Within HSE06, Ba3Sr4Gd3Y3PtTe12 (space group R3, No. 146) is found to have a calculated band gap of 0.27 eV.
Within r2SCAN, LaZr2Si4 (space group Immm, No. 71) is found to have an electrons per atom (filled shells, Si 3p) of 2.8 and a band centre from the Fermi level (filled shells, Si 3p) of -3.94 eV.